| Compound | Symmetry | Method | Result |
|---|---|---|---|
| CrTl2O4 | Pnma | r2SCAN | nearest neighbours (Cr–O) 1.64 Å; nearest neighbours (Tl–O) 2.63 Å |
| Bi3Ba | Pm-3m | r²SCAN+rVV10 | nearest neighbours (Ba–Bi) 3.61 Å |
| B2 KCl | Pm-3m | r²SCAN+rVV10 | nearest neighbours (K–Cl) 3.23 Å |
| Al5Ni2V | I4/mmm | r2SCAN | nearest neighbours (Ni–Al) 2.41 Å; nearest neighbours (V–Al) 2.75 Å |
| ZnCuSrSi2 | I-4m2 | r2SCAN | nearest neighbours (Si–Si) 2.41 Å; nearest neighbours (Cu–Si) 2.49 Å; nearest neighbours (Zn–Si) 2.49 Å; nearest neighbours (Sr–Si) 3.21 Å |
| OsPuRbO6 | Imma | r2SCAN | nearest neighbours (Os–O) 1.86 Å; nearest neighbours (Pu–O) 2.10 Å; nearest neighbours (Rb–O) 3.25 Å |
| UTbPb2S6 | R3 | r²SCAN+rVV10 | nearest neighbours (U–S) 2.61 Å; nearest neighbours (Tb–S) 2.70 Å; nearest neighbours (Pb–S) 2.94 Å |
| Zn2CoY3 | Pnma | r2SCAN | nearest neighbours (Co–Zn) 2.40 Å; nearest neighbours (Y–Co) 2.89 Å; nearest neighbours (Y–Zn) 2.97 Å |
| YLa3Ge2C | Immm | r2SCAN | nearest neighbours (Y–C) 2.41 Å; nearest neighbours (La–C) 2.48 Å; nearest neighbours (La–Ge) 3.15 Å |
| PtTe2Br | C2/m | r²SCAN+rVV10 | nearest neighbours (Pt–Br) 2.57 Å; nearest neighbours (Pt–Te) 2.63 Å |
| olivine-type MnMgGeO4 | - | r²SCAN+U | nearest neighbours (Ge–O) 1.73 Å; nearest neighbours (Mg–O) 2.10 Å; nearest neighbours (Mn–O) 2.14 Å |
| RhCo5Ti6 | Immm | r2SCAN | nearest neighbours (Ti–Co) 2.57 Å; nearest neighbours (Ti–Rh) 2.63 Å |
| C14H10N4 | P21/c | r²SCAN+rVV10 | nearest neighbours (C–H) 1.08 Å; nearest neighbours (C–N) 1.15 Å; nearest neighbours (C–C) 1.39 Å |
| Mg4Zn3Ga4 | P2/m | r2SCAN | nearest neighbours (Zn–Ga) 2.48 Å; nearest neighbours (Mg–Ga) 2.89 Å; nearest neighbours (Mg–Zn) 2.89 Å |
| Sr3Au4In4 | Immm | r2SCAN | nearest neighbours (Au–In) 2.83 Å; nearest neighbours (Sr–Au) 3.33 Å |
| PbNaCsS2 | C2/m | r²SCAN+rVV10 | nearest neighbours (Na–S) 2.65 Å; nearest neighbours (Pb–S) 2.68 Å; nearest neighbours (Cs–S) 3.39 Å |
| ZrHfO | P3m1 | r2SCAN | nearest neighbours (Hf–O) 2.30 Å; nearest neighbours (Zr–O) 2.34 Å |
| PdP4 | P21/c | r2SCAN | nearest neighbours (P–P) 2.21 Å; nearest neighbours (Pd–P) 2.44 Å |
| Co4Nb4Si7 | I4/mmm | r2SCAN | nearest neighbours (Co–Si) 2.29 Å; nearest neighbours (Si–Si) 2.36 Å; nearest neighbours (Nb–Si) 2.62 Å |
| NbNa2FrO4 | I-42m | r2SCAN | nearest neighbours (Nb–O) 1.86 Å; nearest neighbours (Na–O) 2.42 Å; nearest neighbours (Fr–O) 2.99 Å |
| CrLaC | P4/nmm | r²SCAN+rVV10 | nearest neighbours (Cr–C) 2.11 Å; nearest neighbours (La–C) 2.78 Å |
| BaSeS | Cmcm | r²SCAN+rVV10 | nearest neighbours (Se–S) 2.28 Å; nearest neighbours (Ba–S) 3.21 Å |
| CuTa2 | I4/mmm | r2SCAN | nearest neighbours (Cu–Cu) 2.77 Å; nearest neighbours (Ta–Ta) 2.77 Å |
| Ga5Sr5Si | P-6m2 | r2SCAN | nearest neighbours (Ga–Ga) 2.64 Å; nearest neighbours (Sr–Ga) 3.23 Å; nearest neighbours (Sr–Si) 3.29 Å |
| InCuZr4C2 | P-6m2 | r2SCAN | nearest neighbours (Zr–C) 2.29 Å; nearest neighbours (Zr–Cu) 2.79 Å; nearest neighbours (Zr–In) 3.17 Å |
| Zn12PtMg16 | Cm | r2SCAN | nearest neighbours (Zn–Zn) 2.54 Å; nearest neighbours (Mg–Pt) 2.70 Å; nearest neighbours (Mg–Zn) 2.74 Å; nearest neighbours (Mg–Mg) 2.91 Å |
| Y3Ru2 | P63/m | r2SCAN | nearest neighbours (Ru–Ru) 2.31 Å; nearest neighbours (Y–Ru) 2.93 Å |
| delta-AlO3H3 | - | r2SCAN | nearest neighbours (O–H) 0.97 Å; nearest neighbours (Al–O) 1.89 Å |
| Zr2Hf5Sc | Fmm2 | r2SCAN | nearest neighbours (Hf–Hf) 3.13 Å; nearest neighbours (Hf–Zr) 3.14 Å; nearest neighbours (Sc–Hf) 3.14 Å |
| AlGaMg | Pnma | r2SCAN | nearest neighbours (Ga–Al) 2.59 Å; nearest neighbours (Mg–Ga) 2.79 Å |
| Fe4KCsS6 | Amm2 | r2SCAN | nearest neighbours (Fe–S) 2.21 Å; nearest neighbours (K–S) 3.46 Å; nearest neighbours (Cs–S) 3.58 Å |
| CeKFr2F6 | Fm-3m | r²SCAN+U | nearest neighbours (Ce–F) 2.29 Å; nearest neighbours (K–F) 2.57 Å; nearest neighbours (Fr–F) 3.44 Å |